Calculated properties

PBEsol+U, on the crystal relaxed again in that, with a U of 7 eV on Cu gives T′-Nd2CuO4 a highest phonon at Γ with LO-TO splitting of 577 cm⁻¹.